formula  symmetry  method  formation energy [eV per atom]
Sc2CrF8  C2/m  PBEsol  -3.42